Calculated properties

Al₃Ni (I4/mmm, #139)
functional: PBE
unit cell volume (Z = 2): 114.1 Å³

In2BiAs (I-42d)
functional: r2SCAN+rVV10
unit cell volume (16 atoms): 521.4 Å³

cubic LaTiO3 (Pm-3m)
functional: r²SCAN
unit cell volume: 60.92 Å³
number of atoms in the cell: 5

PbCa₂I₆ (P3̄1m, #162)
functional: PET-OMat-S+D3(BJ) (machine-learned potential)
unit cell volume (Z = 1): 363.0 Å³

CoGeF₆ (R3̄, #148)
functional: r2SCAN+U
unit cell volume (hexagonal axes): 285.1 Å³
number of atoms in the cell: 24

Al₈Ni₂Co (P1̄, #2)
functional: MACE-MPA-0 (machine-learned potential)
unit cell volume (11 atoms): 165.6 Å³
volume per atom: 15.05 Å³

ordered Ge₀.₃₇₅Si₀.₆₂₅ (P3m1, #156)
functional: PET-MAD-S 1.6 (machine-learned potential)
unit cell volume: 168.6 Å³
number of atoms in the cell: 8
volume per atom: 21.07 Å³

Cu₂V (Cmcm, #63)
functional: MACE-MPA-0 (machine-learned potential)
unit cell volume (Z = 4): 150.0 Å³
volume per atom: 12.50 Å³